First-principles data

Q: What does r²SCAN give for Al₅Co₆Sc in Cmmm?
A: The energy above the convex hull is 21 meV atom⁻¹, the cohesive energy of the solid is 4.67 eV atom⁻¹, the Fermi-level density of states is 0.20 per eV per atom, the γ_band is 5.5 mJ/(mol K²) and the D_calc is 6.15 g cm⁻³.

Task: estimate the r2SCAN+rVV10 result for PaH2I2 in R-3m.
Answer: energy above the convex hull 0.0 meV atom⁻¹, cohesive energy of the solid 3.76 eV atom⁻¹, Fermi-level density of states 0.11 per eV per atom, γ_band 1.35 mJ/(mol K²), D_calc 7.11 g cm⁻³ and formation energy per atom including spin-orbit coupling -0.862 eV atom⁻¹